DFT results

We ran PBE on Bi$_{5}$Cu$_{4}$S$_{10}$ [C2/m, #12] and found that its unit cell volume (38 atoms) is 854.2 Å³ and its volume per atom is 22.48 Å³.
When Zr2NbSb [P4/mmm] is calculated with SOGGA, the cell volume V (Z = 1) is 81.01 Å³.
When GaInPAs [R3m, #160] is calculated with r²SCAN, the unit cell volume (hexagonal axes, 12 atoms) is 291.2 Å³.
We ran PBEsol on Zr2CdC [P63/mmc] and found that its unit-cell volume is 142.4 Å³ and its number of atoms in the cell is 8.
We ran r²SCAN on SrMg$_{2}$In$_{6}$ [Immm, #71] and found that its volume of the conventional unit cell (18 atoms) is 495.9 Å³.
We ran optB88-vdW on hcp Cu and found that its unit cell volume is 23.90 Å³ and its number of atoms in the cell is 2.
When Ba3ZnTiWO9 [P63mc] is calculated with r2SCANh, the cell volume (Z = 2) is 412.5 Å³.
When La$_{2}$Pd$_{6}$Zn [P$\bar{3}$m1, #164] is calculated with PBEsol, the cell volume is 165.1 Å³ and the number of formula units Z is 1.
We ran PBEsol on Ta$_{3}$IrNi$_{2}$ [P4/mmm, #123] and found that its volume of the conventional unit cell is 86.98 Å³ and its number of atoms in the cell is 6.
When MgIrH$_{2}$ [P4/mmm, #123] is calculated with r²SCAN, the unit cell volume is 37.36 Å³ and the number of atoms in the cell is 4.
We ran SevenNet-0 (machine-learned potential) on VCr5Pd2 [P-4m2] and found that its unit cell volume (Z = 1) is 103.2 Å³.
We ran Stillinger-Weber (force field) on Hg$_{2}$Cd$_{2}$Se$_{3}$Te [Pm, #6] and found that its unit cell volume is 234.9 Å³ and its number of formula units Z is 1.
When beta-Ge$_{3}$N$_{4}$ is calculated with PET-OMat-S (machine-learned potential), the unit-cell volume (14 atoms) is 177.8 Å³.
When Ni$_{4}$Cd$_{3}$Al [I4/mmm, #139] is calculated with r²SCAN, the unit cell volume is 223.6 Å³ and the number of atoms in the cell is 16.
We ran PET-OMat-S (machine-learned potential) on Ir$_{5}$CoAl$_{6}$ [Cmmm, #65] and found that its cell volume (24 atoms) is 321.5 Å³.
When Pt$_{3}$B$_{2}$ [R$\bar{3}$c, #167] is calculated with r²SCAN, the unit cell volume (hexagonal axes, Z = 6) is 368.4 Å³.